Calculated properties

According to r2SCAN+rVV10, Rb2SrCuCl5 (Cmc21) has a me* along a of 0.34 m_e, an electron m* (∥ c) of 0.50 m_e and an electron mass parallel to the b-axis of 0.59 m_e.
At the r2SCAN+rVV10 level, tetragonal AlGaS₄Tl₂ (I4̄, #82) shows an electron effective mass in the ab plane of 0.40 m_e and an electron m* (∥ c) of 0.51 m_e.